Calculated properties

crystal & symmetry & functional & remark & result \\
\hline
tetragonal U2Pd2Sn & P4/mbm & DFT-r2SCAN & - & magnetic moment 0.00 μB/formula unit \\
monoclinic Na2SnO2 & C2/m & vdW-DF-cx & - & total spin moment 0.00 μB per formula unit \\
rhombohedral KCd4P3 & R-3m & r2SCAN+rVV10 & - & total spin moment 0.00 μB/formula unit \\
tetragonal CoCu3Al4 & P4/mmm & DFT-PBEsol & - & magnetic moment 0.27 μB per formula unit \\
tetragonal Al2GeTe & I-42d & DFT-r2SCAN & - & magnetic moment 0.00 μB/formula unit \\
Ho2Sn2O7 pyrochlore & - & DFT-r2SCAN & 4f moments left out & net magnetic moment 0.00 μB per formula unit \\
Sr4PdZn3 & Pmm2 & DFT-r2SCAN & - & M_tot 0.00 μB per formula unit \\
cubic Rb2TaBr6 & Fm-3m & r2SCAN+rVV10 & - & net moment 1.00 μB/formula unit \\
hexagonal In3TaS2 & P-6m2 & r2SCAN+rVV10 & - & total magnetic moment per formula unit 0.00 Bohr magnetons \\
FeCoMn2 & F-43m & LDA (VWN) & - & total magnetic moment 6.68 μB per formula unit \\
tetragonal USbAs & P4/nmm & DFT-r2SCAN & - & net moment per formula unit 0.00 μB \\
orthorhombic SrMn2Ge2 & Fmmm & DFT-r2SCAN & another spin order may be lower & total spin moment 7.93 μB per formula unit \\
Ca2ScPuN4 & P2/m & DFT-r2SCAN & - & magnetic moment 0.00 μB per formula unit \\
monoclinic MgAl4Te7 & C2 & HSEsol & - & total magnetic moment per formula unit 0.00 Bohr magnetons \\
monoclinic Ra2IBrF2 & P2_1/m & DFT-r2SCAN & - & magnetic moment 0.00 μB per formula unit \\
tetragonal Zn2Co2N & P4/mmm & PBEsol+SOC & other calculations of this phase find no net moment & M_tot 1.25 μB per formula unit \\
triclinic Lu2CuGe4O12 & P-1 & r2SCAN+U & - & magnetic moment 1.00 μB/formula unit \\
orthorhombic La3Co4Si3BI & Imm2 & DFT-r2SCAN & the magnetic order is undecided & net magnetic moment 0.18 μB per formula unit \\
hexagonal BaMnO3 & P6_3mc & DFT-PBEsol & not the ground state & magnetic moment 2.99 μB/formula unit \\
trigonal Co2NiZn7O10 & P3m1 & DFT-r2SCAN & another spin order may be lower & net moment 2.04 μB/formula unit \\
rhombohedral EuOH & R-3m & PBEsol+SOC & another spin order may be lower & net moment per formula unit 5.96 μB \\
Cu3FeNi2O6 & C2/m & PBE+U & another spin order may be lower & net magnetic moment 7.00 μB per formula unit \\
triclinic LiPSO6 & P1 & DFT-r2SCAN & - & net moment per formula unit 0.00 μB \\
monoclinic Si9O4N6 & Cm & DFT-r2SCAN & - & net moment 0.00 μB/formula unit \\
orthorhombic Gd2Co2GaC & Immm & DFT-r2SCAN & the magnetic order is undecided & total magnetic moment 0.00 μB/formula unit \\
SrIrRhO6 & P-31m & DFT-HSE06 & doubtful: the run may have ended in a false, metastable or unconverged electronic or spin state; another spin order may be lower & magnetic moment per formula unit 0.97 μB \\
Pb2CrCl6 & P21/c & r2SCAN+U+rVV10 & - & magnetic moment 0.00 μB per formula unit \\
PtSiP4 & P21/c & DFT-r2SCAN & - & net moment per formula unit 0.00 μB \\
rhombohedral Ta2Mo2O11 & R-3m & r2SCAN+D4 & - & magnetic moment 0.00 μB per formula unit \\
orthorhombic BaCuMnSe3 & Cmcm & DFT-HSE06 & - & net magnetic moment 4.00 μB per formula unit \\
rhombohedral MgSi(BO3)2 & R-3 & r2SCAN+rVV10 & - & magnetic moment 0.00 μB/formula unit \\
rhombohedral Li2SrNi2P2 & R-3m & DFT-r2SCAN & the magnetic order is undecided & total spin moment 0.40 μB/formula unit \\